Calculated properties

hexagonal LuScH2Br4 (P-6m2)
functional: rev-vdW-DF2
conventional cell volume (Z = 1): 160.7 Å³